crystal  symmetry  theory  calculated spin-resolved band gap (one channel) [eV]
NiCo2O4  P4122  HSE06  3.51
rhombohedral Ru<sub>2</sub>CsO<sub>8</sub>  R-3m  HSE06  3.74
trigonal Hg<sub>2</sub>LiCs<sub>3</sub>F<sub>9</sub>  P-3m1  HSE06  4.49
orthorhombic Ti<sub>3</sub>LaBa<sub>2</sub>O<sub>9</sub>  Cmmm  HSE06  4.07